crystal & space group & method & tuned fraction of short-range exact exchange [%] & WF spread Ω for the orbital used to tune the hybrid [Å²] \\
\hline
orthorhombic N3 Ta1 Zn2 & Cmc2₁, #36 & an optimally tuned hybrid (PBE-based) & 19.0 & 1.80 \\
Al2Mo3O12 & Pbcn & an optimally tuned hybrid (PBE-based) & 25.4 & 1.03 \\